Task: estimate the r2SCAN+rVV10 result for monoclinic Re3SSe5 (#8).
Answer: mean distance from the Re site to its 6 nearest neighbours 2.509 Å